At the r2SCAN level, CrMnNi2 (I-4m2) shows an E_above_hull of 105 meV per atom, an atomisation energy per atom of 4.07 eV/atom, an electronic DOS g(E_F) of 1.06 per eV per atom, a band value of the electronic specific heat coefficient of 9.96 mJ/(mol K²) and a mass density of 7.82 g/cm³.
At the r2SCAN level, Li2AuCd2 (C2/m) shows an E_above_hull of 7 meV per atom, an atomisation energy per atom of 2.11 eV/atom, an electronic DOS g(E_F) of 0.29 per eV per atom, a band value of the electronic specific heat coefficient of 3.45 mJ/(mol K²), a mass density of 8.18 g/cm³ and a formation energy per atom including spin-orbit coupling of -0.371 eV/atom.
According to r2SCAN, Zr5Ru4Ag (P4/mmm) has an E_above_hull of 36 meV per atom, an atomisation energy per atom of 6.22 eV/atom, an electronic DOS g(E_F) of 0.42 per eV per atom, a band value of the electronic specific heat coefficient of 9.9 mJ/(mol K²) and a mass density of 8.98 g/cm³.
At the r2SCAN level, YbAs2O6 (P-31m) shows an E_above_hull of 107 meV per atom, an atomisation energy per atom of 4.66 eV/atom, an electronic DOS g(E_F) of 0.33 per eV per atom, a band value of the electronic specific heat coefficient of 6.93 mJ/(mol K²), a mass density of 6.64 g/cm³ and a formation energy per atom including spin-orbit coupling of -1.905 eV/atom.
According to r2SCAN, Zn6Ga12Sn (R-3m) has an E_above_hull of 99 meV per atom, an atomisation energy per atom of 2.33 eV/atom, an electronic DOS g(E_F) of 0.35 per eV per atom, a band value of the electronic specific heat coefficient of 15.6 mJ/(mol K²), a mass density of 6.51 g/cm³ and a formation energy per atom including spin-orbit coupling of 0.100 eV/atom.
At the r2SCAN+rVV10 level, Ba3Pd2As2 (Immm) shows an E_above_hull of 43 meV per atom, an atomisation energy per atom of 4.14 eV/atom, an electronic DOS g(E_F) of 0.33 per eV per atom, a band value of the electronic specific heat coefficient of 5.39 mJ/(mol K²) and a mass density of 6.35 g/cm³.
According to r2SCAN, Y2TiPt4Si3 (P-4m2) has an E_above_hull of 59 meV per atom, an atomisation energy per atom of 6.13 eV/atom, an electronic DOS g(E_F) of 0.75 per eV per atom, a band value of the electronic specific heat coefficient of 17.6 mJ/(mol K²), a mass density of 10.29 g/cm³ and a formation energy per atom including spin-orbit coupling of -1.164 eV/atom.
According to r2SCAN, RbTl4Np3O12 (Im-3m) has an E_above_hull of 62 meV per atom, an atomisation energy per atom of 5.05 eV/atom, an electronic DOS g(E_F) of 0.74 per eV per atom, a band value of the electronic specific heat coefficient of 34.8 mJ/(mol K²), a mass density of 8.74 g/cm³ and a formation energy per atom including spin-orbit coupling of -2.236 eV/atom.